DFT results

According to DFT-r2SCAN, Cr2NbWO8 (Cm) has a total spin moment of 0.00 μB per formula unit. According to DFT-r2SCAN, BiScS3 (R3c) has a total spin moment of 0.00 μB per formula unit. According to DFT-r2SCAN, Sc2ZrCo3 (P-3m1) has a total spin moment of 1.39 μB per formula unit. According to DFT-r2SCAN, PdAlGe (F-43m) has a total spin moment of 0.00 μB per formula unit. According to r2SCAN+rVV10, AgAu5Se3 (Imma) has a total spin moment of 0.00 μB per formula unit. According to DFT-r2SCAN, Ni6CuAu5 (Pmm2) (remark: doubtful; another spin order may be lower) has a total spin moment of 3.71 μB per formula unit. At the DFT-r2SCAN level, Fe6NiPtB8 (C2) (remark: another spin order may be lower) shows a total spin moment of 8.21 μB per formula unit. At the HSE06+D3 level, ZnInAlTe4 (I-4) shows a total spin moment of 0.00 μB per formula unit. At the DFT-r2SCAN level, Zn2Co3ReAsS7 (P-43m) shows a total spin moment of 0.00 μB per formula unit. According to DFT-r2SCAN, SrSb2 (P21/m) has a total spin moment of 0.00 μB per formula unit. At the DFT-r2SCAN level, LiPbNdIrO6 (P21) (remark: 4f moments left out) shows a total spin moment of 0.00 μB per formula unit. According to DFT-r2SCAN, ScCoGe (I4/mmm) (remark: the magnetic order is undecided) has a total spin moment of 0.76 μB per formula unit.